DFT results

Sc10Ge3Sb3 (P-62m), (0001) surface
functional: RPBE
NH adsorption energy (RPBE): -2.06 eV
NH2 adsorption energy (RPBE): -1.57 eV
NH adsorption energy minus NH2 adsorption energy using the RPBE functional: -0.48 eV